Computed values

DFT-PBEsol predicts that LiBiTi$_{2}$O$_{6}$ (Pmm2, orthorhombic) has a calculated minimum direct band gap of 3.120 eV.

SCAN+rVV10 predicts that AgGe$_{2}$Te$_{3}$ (C2/c, monoclinic) (+2% (010) biaxial strain) has a density of states within about 0.4 eV of the Fermi energy of 0.451 states/eV per atom.

a dielectric-dependent hybrid + SOC predicts that β-Al$_{0.5}$Ga$_{1.5}$O$_{3}$/β-AlIn$_{0.25}$Ga$_{0.75}$O$_{3}$, (001) orientation, at the in-plane lattice constant of β-Al$_{1.25}$Ga$_{0.75}$O$_{3}$ (remark: this method failed a lab check: barrier for holes) has a valence band offset E$_{v}$(β-Al$_{0.5}$Ga$_{1.5}$O$_{3}$) − E$_{v}$(β-AlIn$_{0.25}$Ga$_{0.75}$O$_{3}$) of 0.105 eV.

DFT-r2SCAN gives BaMg$_{5}$As$_{4}$ (P$\bar{3}$m1, trigonal) an E$_{hull}$ of 27 meV per atom, a cohesive energy E$_{c}$ of 3.15 eV/atom and a D$_{calc}$ of 3.86 g/cm^3.

r2SCAN+U gives In2UBr4Cl2 (No. 12) a local magnetic moment on U of 1.89 μB and a local magnetic moment on Cl of -0.03 μB.

r2SCAN+rVV10 gives CsRbGeSe3 (C2/m) a first-neighbor distance r(Ge–Se) of 2.29 angstrom, a first-neighbor distance r(Rb–Se) of 3.37 angstrom and a first-neighbor distance r(Cs–Se) of 3.59 angstrom.

rMS-RPBEl predicts that CaAu$_{5}$Si$_{2}$ (Immm, orthorhombic) has a density of states within about 0.2 eV of the Fermi energy of 0.308 states/eV per atom.

HSE12s+SOC gives ordered Zr$_{0.5}$Ti$_{0.5}$CoCuIn (P$\bar{4}$m2, tetragonal) a density of states within about 0.2 eV of the Fermi energy of 0.408 states/eV per atom.

r2SCANh gives PrNdW2N6 (R3) a high-frequency dielectric constant ε$_{∞}$ of 10.43, a min ω$_{opt}$(Γ) of 98 cm^-1 and a maximum zone-center phonon frequency with LO-TO splitting of 1008 cm^-1.

r2SCAN+rVV10 with HSE06 band edges gives the tetragonal InGaP$_{2}$ (100) [zincblende (110)]/tetragonal AgIn$_{5}$Se$_{8}$ (001) heterointerface a valence band offset E$_{v}$(InGaP$_{2}$) − E$_{v}$(AgIn$_{5}$Se$_{8}$) of 0.37 eV and a conduction band offset E$_{c}$(InGaP$_{2}$) − E$_{c}$(AgIn$_{5}$Se$_{8}$) of 0.97 eV.

r2SCAN with the coupling to phonons gives Sc$_{2}$ReTc$_{3}$ (P6$_{3}$/mmc, hexagonal) a linear specific heat coefficient at the r2SCAN level of 27.92 mJ/(mol K²).

DFT-HSE06 gives the (10-11) surface of K3As (P63/mmc) (ending in K over 2 K, from the bulk band edges) an E$_{vac}$ − E$_{VBM}$ of 2.19 eV.